Calculated properties

Al on Sn's site next to a vacancy of O in rutile SnO2 (P42/mnm) was studied in hybrid DFT (HSE06) (remark: at or just beyond a band edge in HSE06), where its transition level above valence band (+1/0) equals 2.90 eV and its transition level below conduction band (+1/0) equals -0.06 eV.

Within r²SCAN+rVV10 with HSE06 band edges, the point defect O_Cl in SiS2-type BeCl2 is found to have a transition level above valence band (+1/0) of 1.33 eV, a transition level below conduction band (+1/0) of 6.52 eV, a transition level above valence band (0/-1) of 2.60 eV and a transition level below conduction band (0/-1) of 5.25 eV.

The point defect N_O in La2SiO5 (No. 15) (at (0.12, 0.22, 0.31), Wyckoff 8f) was studied in hybrid DFT (HSE06), where its transition level above valence band (+1/0) equals 1.27 eV, its transition level below conduction band (+1/0) equals 5.01 eV, its transition level above valence band (0/-1) equals 2.18 eV and its transition level below conduction band (0/-1) equals 4.10 eV.

Mg on Ca's site in CaF2 (Pnma) was studied in hybrid DFT (HSE06) (remark: further charges may be stable), where its transition level above valence band (+1/0) equals 0.87 eV, its transition level below conduction band (+1/0) equals 9.15 eV, its transition level above valence band (0/-2) equals 9.26 eV and its transition level below conduction band (0/-2) equals 0.75 eV.

The point defect Gd_Ba in barium bismuth oxide (Ba4Bi2O) (No. 107) (site multiplicity 4, Wyckoff letter b, coordinates 0, 0.5, 0.16) was studied in hybrid DFT (HSE06) (remark: 4f levels left out), where its transition level above valence band (+1/0) equals 1.07 eV and its transition level below conduction band (+1/0) equals 0.00 eV.

Within hybrid DFT (HSE06), the point defect V_Br in C28H20Br2HgN8O2 (No. 2) is found to have a transition level above valence band (+1/-1) of 1.33 eV and a transition level below conduction band (+1/-1) of 1.16 eV.

The point defect S_Cd in ordered Cd0.5Zn0.5S (No. 33) was studied in hybrid DFT (HSE06), where its transition level above valence band (+2/+1) equals 0.10 eV, its transition level below conduction band (+2/+1) equals 2.58 eV, its transition level above valence band (+1/0) equals 0.74 eV, its transition level below conduction band (+1/0) equals 1.95 eV, its transition level above valence band (0/-1) equals 1.75 eV and its transition level below conduction band (0/-1) equals 0.93 eV.

The point defect Se_i in ordered Sr0.5Ca0.5Se (No. 129) was studied in hybrid DFT (HSE06), where its transition level above valence band (+2/+1) equals 0.01 eV, its transition level below conduction band (+2/+1) equals 2.99 eV, its transition level above valence band (+1/0) equals 0.25 eV and its transition level below conduction band (+1/0) equals 2.74 eV.

Within DFT (r2SCAN), the point defect Ge_Ga in glassy O60Ga40 (arithmetic mean over sites) (remark: the same calculation in HSE06 failed its lab check; a learned potential made the glass) is found to have a transition level above valence band (+1/0) of 3.06 eV, a transition level above valence band (0/-1) of 2.35 eV and a transition level above valence band (+1/-1) of 2.70 eV.

Within r²SCAN with HSE06 band edges, the point defect F_O in K2AgSb3O9 (No. 201) (at (0.61, 0.25, 0.25), Wyckoff 12f) (remark: further charges may be stable) is found to have a transition level above valence band (+1/-1) of 2.75 eV and a transition level below conduction band (+1/-1) of 0.16 eV.

Within hybrid DFT (HSE06), the point defect Hf_Ba in tetragonal BaTiO3 (No. 99) (remark: further charges may be stable; By its imaginary polar vibration the perfect crystal would distort at 0 K, and these numbers are for the undistorted form) is found to have a transition level above valence band (+2/+1) of 3.26 eV and a transition level below conduction band (+2/+1) of 0.09 eV.

The point defect C_O in glassy Al42.86O42.86N14.29 (arithmetic mean over sites) was studied in hybrid DFT (HSE06) (remark: this method failed its lab check in oxides; a learned potential made the glass), where its transition level above valence band (+2/+1) equals 1.87 eV, its transition level below conduction band (+2/+1) equals 2.70 eV, its transition level above valence band (+1/0) equals 2.13 eV, its transition level below conduction band (+1/0) equals 2.44 eV, its transition level above valence band (0/-1) equals 2.64 eV and its transition level below conduction band (0/-1) equals 1.93 eV.

The point defect V_S in ordered Mg0.4Cd0.6Te0.2S0.8 (No. 119) (Wyckoff 4f, x = 0, y = 0.5, z = 0.64) was studied in r²SCAN+rVV10 with HSE06 band edges (remark: further charges may be stable), where its transition level above valence band (+2/0) equals 0.48 eV and its transition level below conduction band (+2/0) equals 1.29 eV.

The point defect V_B in calcite-type InBO3 was studied in r²SCAN with HSE06 band edges (remark: further charges may be stable), where its transition level above valence band (+2/+1) equals 1.00 eV, its transition level below conduction band (+2/+1) equals 3.70 eV, its transition level above valence band (+1/-1) equals 2.61 eV, its transition level below conduction band (+1/-1) equals 2.09 eV, its transition level above valence band (-1/-2) equals 2.91 eV and its transition level below conduction band (-1/-2) equals 1.79 eV.

Within hybrid DFT (HSE06), the point defect Bi_Lu in lutetium bismuth oxide (LuBiO3) (No. 62) (remark: further charges may be stable) is found to have a transition level above valence band (+2/0) of 0.77 eV and a transition level below conduction band (+2/0) of 3.19 eV.

Within DD-RSH-CAM, the point defect Si_S in olivine-type Mg2SiS4 (8d site (0.17, 0.52, 0.25)) (remark: further charges may be stable) is found to have a transition level above valence band (0/-1) of 3.06 eV, a transition level below conduction band (0/-1) of 1.73 eV, a transition level above valence band (-1/-2) of 3.87 eV and a transition level below conduction band (-1/-2) of 0.92 eV.

The point defect C_N in B1 AlN was studied in r²SCAN with HSE06 band edges, where its transition level above valence band (0/-1) equals 1.08 eV and its transition level below conduction band (0/-1) equals 4.98 eV.

The point defect Zr_La in Ruddlesden-Popper SrLa2Al2O7 was studied in DD-RSH-CAM (remark: further charges may be stable), where its transition level above valence band (+1/0) equals 5.49 eV and its transition level below conduction band (+1/0) equals 0.14 eV.

Within r²SCAN+rVV10 with HSE06 band edges, the point defect C_As in HgIn4As4Se (No. 160) (3a (0, 0, 0.25)) is found to have a transition level above valence band (0/-1) of 0.03 eV and a transition level below conduction band (0/-1) of 0.27 eV.

Within hybrid DFT (HSE06), antisite vanadium on the Te sublattice in ScVTe2O8 (No. 14) (4e (0.35, 0.74, 0.28)) is found to have a transition level above valence band (+1/0) of 1.54 eV, a transition level below conduction band (+1/0) of 2.46 eV, a transition level above valence band (0/-1) of 2.89 eV and a transition level below conduction band (0/-1) of 1.11 eV.

Within hybrid DFT (HSE06), the point defect N_S in Tl3SbS3 (No. 160) is found to have a transition level above valence band (+2/+1) of 0.57 eV, a transition level below conduction band (+2/+1) of 1.36 eV, a transition level above valence band (+1/-1) of 0.89 eV and a transition level below conduction band (+1/-1) of 1.04 eV.

Within r²SCAN with HSE06 band edges, the point defect Ti_Ta in beta-TaON (No. 14) is found to have a transition level above valence band (+3/+2) of 0.69 eV and a transition level below conduction band (+3/+2) of 2.43 eV.

The point defect Ge_i in CaGeO3 (No. 88) was studied in r²SCAN with HSE06 band edges (remark: further charges may be stable), where its transition level above valence band (+4/+2) equals 2.30 eV, its transition level below conduction band (+4/+2) equals 2.28 eV and its transition level above valence band (+2/0) equals 3.70 eV.

Within hybrid DFT (HSE06), the point defect S_Cd in Cd3SeS2 (No. 43) (site multiplicity 16, Wyckoff letter b, coordinates 0.01, 0.08, 0.5) is found to have a transition level above valence band (-1/-2) of 1.78 eV and a transition level below conduction band (-1/-2) of 0.11 eV.